When TaY₂Te₅ [P6₃/mmc, No. 194] is calculated with r2SCAN+rVV10 (remark: the magnetic order is undecided), the maximum local moment m_max is 0.78 Bohr magnetons, the magnetisation μ_0M is 0.05 T, the magnitude of the spin polarization at the Fermi level is 97 % and the magnetic energy difference ΔE = E_other − E_FM (lowest-energy other order) is 0.0 meV per magnetic atom.
When melt-quenched amorphous SiZrAlON (30.3 at.% Si, 6.1 at.% Zr, 1.9 at.% Al, 33.3 at.% O and 28.3 at.% N) is calculated with r2SCAN+rVV10 (remark: a learned potential made the glass), the electronic dielectric constant is 3.49 and the relative permittivity ε_r (static) is 8.31.